Simulation summary

compound  symmetry  functional  remark  result
As1 In3 P1 Sb1  Cm  optB88-vdW  -  cell volume V (Z = 2) 372.3 Å³
Al2 In3 La1 Te6  Cm  PET-OMat-S (machine-learned potential)  -  unit cell volume 772.7 Å³; number of atoms in the cell 24
Hf3 N4 Ta1  P4/mmm  mBEEF  -  cell volume V 88.52 Å³; number of formula units Z 1
Fe8 Ti1 W3  P3m1  LDA  -  unit cell volume 137.2 Å³; number of formula units Z 1; volume per atom 11.43 Å³
Fe5 Ni1  P2/m  GGA-PBEsol  doubtful  unit cell volume 61.89 Å³; number of formula units Z 1
Ca3Sn  Pnma  r²SCAN  -  conventional cell volume 509.4 Å³; number of formula units Z 4
Al9 Ca3 Te20 Zn3  R3  r²SCAN  -  unit cell volume (hexagonal axes) 3400 Å³; number of formula units Z 3; volume per atom 32.38 Å³
C4 Si3 Ti1  P3m1  LDA  -  unit cell volume (8 atoms) 86.25 Å³
Ga4 H4 K3 Rb1  Pm  r²SCAN  -  volume of the unit cell 267.8 Å³; number of formula units Z 1
Cr1 Fe1 O7 V1  R3  PBE+U  -  unit cell volume (hexagonal axes, Z = 3) 526.8 Å³
Al3 Ni1 Pt4  I4/mmm  EAM (force field)  doubtful: it relaxed to a cell whose proportions differ from the given one's by over 8%  cell volume 232.0 Å³; number of formula units Z 2; volume per atom 14.50 Å³
Al1 In2 N3  Imm2  r²SCAN  -  cell volume (12 atoms) 163.8 Å³
I1 Mn2 P1  Cm  MACE-MPA-0 (machine-learned potential)  doubtful  volume of the unit cell (8 atoms) 166.4 Å³
As1 Cu1 Se2  Pnma  MACE-MPA-0+D3(BJ) (machine-learned potential)  -  volume of the unit cell 345.9 Å³; number of atoms in the cell 16; volume per atom 21.62 Å³
FePt2Ni  P4/mmm  GGA-PBE  -  volume of the conventional unit cell (Z = 1) 54.96 Å³
In1 V3  P6_3/mmc  r2SCAN+rVV10  -  unit cell volume 122.3 Å³; number of formula units Z 2; volume per atom 15.28 Å³
Au4 La1 Sn1  F-43m  r²SCAN  -  cell volume 518.3 Å³; number of atoms in the cell 24
HfZr2Cr  Pmmm  MACE-MPA-0 (machine-learned potential)  -  volume of the unit cell 82.65 Å³; number of formula units Z 1
Br1 La1 Ni1 O6  P312  r2SCAN+rVV10  not the ground state  cell volume 112.8 Å³; number of atoms in the cell 9
Al4 Pd1 Si1  R-3m  r²SCAN  -  volume of the unit cell (hexagonal axes, Z = 3) 313.9 Å³
Ge3 P1 Ru4 Y2  P4mm  r²SCAN  -  cell volume 170.8 Å³; number of formula units Z 1
Cr1 Gd1 S3  Pnma  GGA-PBE  -  volume of the conventional unit cell (Z = 4) 385.6 Å³
Ga1 In1 Se3  R-3  BLYP  -  cell volume (hexagonal axes) 807.3 Å³; number of formula units Z 6
CuSiAsS  R3m  MACE-MPA-0 (machine-learned potential)  -  cell volume (hexagonal axes) 233.2 Å³; number of formula units Z 3; volume per atom 19.43 Å³
Mg6SiGe2  Immm  PET-OMAD-S (machine-learned potential)  -  unit cell volume 383.4 Å³; number of atoms in the cell 18; volume per atom 21.30 Å³
Cr3 Mn4 Ru1  Pmmm  OFR2  doubtful  unit cell volume 98.69 Å³; number of formula units Z 1; volume per atom 12.34 Å³
Cu1 Dy1 Te3 Tl2  R3m  r²SCAN  -  conventional cell volume (hexagonal axes, 21 atoms) 668.9 Å³; volume per atom 31.85 Å³
Mg5 S4 Se1  I4/mmm  r2SCANh  -  unit cell volume 362.8 Å³; number of formula units Z 2; volume per atom 18.14 Å³
Br7 Ni2 Rb3  I4/mmm  r²SCAN  -  cell volume 717.6 Å³; number of atoms in the cell 24
Mg7 Nb1  Fm-3m  MACE-MPA-0 (machine-learned potential)  -  unit cell volume (Z = 4) 683.9 Å³
Ti2MoS2Se4  P3m1  rVV10  -  unit cell volume (9 atoms) 196.6 Å³
Mg2 S1 Te4 Zn3  R3m  r2SCAN+SOC  -  unit cell volume (hexagonal axes) 860.0 Å³; number of formula units Z 3